First-principles data

Crystal, Symmetry, System, Method, Result, expt.
MnSb2 (manganese diantimonide), I4/mcm, -, HSE06, frequency of the lowest Γ-point optical mode (negative values denote imaginary frequencies) 38.76 cm-1, -
α-VSr2O4, I4/mmm, +1.6% biaxial strain parallel to (100), r²SCAN, frequency of the lowest Γ-point optical mode (negative values denote imaginary frequencies) 120.7 cm-1, -
CoFeTiSi, F-43m, fixed CrFeCoSi cell, BEEF-vdW, frequency of the lowest Γ-point optical mode (negative values denote imaginary frequencies) 269.5 cm-1, -
Ru3CuNi2Pt2, Fmmm, +1% biaxial strain parallel to (001), PET-MAD-S 1.6 (machine-learned potential), frequency of the lowest Γ-point optical mode (negative values denote imaginary frequencies) 38.98 cm-1, -
InCoPt2, P4/mmm, fixed Pt2AuIn cell, r²SCAN, frequency of the lowest Γ-point optical mode (negative values denote imaginary frequencies) 68.33 cm-1, -
ordered Ga0.125Al0.875N, P3m1, -, PBEsol, "frequency of the lowest Γ-point optical mode (negative values denote imaginary frequencies) 82.32 cm-1; lattice thermal conductivity (κ_xx + κ_yy + κ_zz)/3 at 300 K 146.7 W/(m·K); lattice thermal conductivity κ_⊥ (normal to c) at 300 K 188.9 W/(m·K); κ_L along the c axis at 300 K 62.19 W/(m·K); isotopically pure lattice thermal conductivity κ_pure at 300 K, averaged over x, y and z 149.9 W/(m·K)", -
Bi2O2Se, I4/mmm, -, HSE06, frequency of the lowest Γ-point optical mode (negative values denote imaginary frequencies) 21.01 cm-1, -
In3AuSb4, I-42m, -, PBEsol, frequency of the lowest Γ-point optical mode (negative values denote imaginary frequencies) 34.63 cm-1, -
LaNbO4, I41/a, "+1.6% biaxial strain in the (001) plane, other dimensions held", r²SCAN, frequency of the lowest Γ-point optical mode (negative values denote imaginary frequencies) 97.67 cm-1; average ε_∞ 4.271; mean long-wavelength refractive index 2.067; double refraction (n_e − n_o) -0.055, "unstrained LaNbO4 (C2/c): refractive index 2.105 (at 589 nm, middle principal value)"
1T-HfSe2, P-3m1, -2.4% uniaxial strain along [11-20], r²SCAN+D3(BJ), frequency of the lowest Γ-point optical mode (negative values denote imaginary frequencies) 104.8 cm-1, -
KInO2, P63/mmc, -1% biaxial strain in the (11-20) plane, LDA, frequency of the lowest Γ-point optical mode (negative values denote imaginary frequencies) 61.48 cm-1, -
Ga4In3N6As, Cm, -, PET-OMat-S (machine-learned potential), frequency of the lowest Γ-point optical mode (negative values denote imaginary frequencies) 79.17 cm-1, -
InAgI4, I-4, -, MACE-MPA-0 (machine-learned potential), frequency of the lowest Γ-point optical mode (negative values denote imaginary frequencies) 22.65 cm-1, -
NiZnScY, F-43m, -, SevenNet-l3i5 (machine-learned potential), frequency of the lowest Γ-point optical mode (negative values denote imaginary frequencies) 50.04 cm-1, -
HfIn4O8, C2/m, -, PBEsol, frequency of the lowest Γ-point optical mode (negative values denote imaginary frequencies) 59.66 cm-1; average ε_∞ 4.477; mean long-wavelength refractive index 2.116, -
Sn2Ir2Cd, P-3m1, +3% biaxial strain parallel to (0001), HSE06, frequency of the lowest Γ-point optical mode (negative values denote imaginary frequencies) 66.25 cm-1, -